DFT results

r2SCAN+rVV10 gives Na₂Cu(C₃H₂O₃N₃)₄·6H₂O (space group P1̄) a unit cell volume (65 atoms) of 588.2 Å³.

HSE06 gives CuPd₆ (space group C2/m) a unit cell volume (Z = 2) of 204.0 Å³.

r²SCAN predicts that TaMo4Si3 (space group I4/mcm) has a cell volume (32 atoms) of 465.6 Å³.

r²SCAN gives Mg3Zn11 (space group Immm) a volume of the conventional unit cell of 445.5 Å³ and a number of formula units Z of 2.

MACE-MPA-0+D3(BJ) (machine-learned potential) predicts that SnSiO₄ (space group Cmmm) has a conventional cell volume of 120.6 Å³ and a number of formula units Z of 2.

r2SCAN+D3(BJ) predicts that MgCdCuZn3O6 (space group P3) has a unit cell volume of 147.4 Å³ and a number of atoms in the cell of 12.

GGA-PBEsol predicts that CaTiN2 (space group Pmmn) has a cell volume V of 104.9 Å³ and a number of atoms in the cell of 8.

r²SCAN gives KFrCl₂ (space group R3̄m) a unit cell volume (hexagonal axes) of 454.5 Å³, a number of atoms in the cell of 12 and a volume per atom of 37.87 Å³.

r2SCAN+rVV10 gives HfCO₄ (space group P1̄) a volume of the unit cell (Z = 12) of 880.6 Å³.

r2SCAN-L predicts that InAl4Sb4As (space group Cm) has a volume of the unit cell of 578.5 Å³ and a number of atoms in the cell of 20.

r²SCAN gives V3Mo3Al2C4 (space group P3m1) a volume of the conventional unit cell of 140.6 Å³ and a number of formula units Z of 1.

GGA-PBEsol gives Ni₃PtSi₄ (space group P4/mmm) a cell volume V of 94.45 Å³ and a number of formula units Z of 1.

LDA gives VZr₃C₄ (space group Pm3̄m) a volume of the conventional unit cell (Z = 1) of 92.36 Å³ and a volume per atom of 11.55 Å³.

r2SCAN+rVV10 predicts that C24H10F24N10Co2 (space group P-1) has a volume of the conventional unit cell of 791.4 Å³ and a number of atoms in the cell of 70.

r²SCAN gives TiTa3N4 (space group Pm-3m) a unit cell volume (Z = 1) of 82.96 Å³.

r²SCAN predicts that Ga₂AuPdCa (space group P4/nmm) has a cell volume of 193.2 Å³ and a number of formula units Z of 2.

GGA-PBEsol gives GeSi₇ (space group R3) a unit cell volume (hexagonal axes, 24 atoms) of 440.8 Å³.

N12-SX gives tiemannite (HgSe) a cell volume V of 237.1 Å³ and a number of formula units Z of 4.

GGA-PBEsol gives Al₄PSb₃ (space group Pmm2) a unit-cell volume of 213.4 Å³ and a number of formula units Z of 1.

r2SCANh gives Cr₆O₁₁ (space group P1̄) a cell volume V of 323.3 Å³, a number of formula units Z of 2 and a volume per atom of 9.510 Å³.

GGA-PBEsol gives Hg₂MnLu (space group P4/mmm) a unit cell volume of 80.23 Å³, a number of formula units Z of 1 and a volume per atom of 20.06 Å³.

PET-OMAD-S (machine-learned potential) predicts that AlGa₄InP₆ (space group Cm) has a unit cell volume of 504.0 Å³ and a number of formula units Z of 2.

GGA-PBEsol predicts that TaN (space group P63mc) has a cell volume V (Z = 2) of 51.21 Å³ and a volume per atom of 12.80 Å³.

GGA-PBEsol gives CdSnSiGeO7 (space group P1) a unit-cell volume (11 atoms) of 137.7 Å³.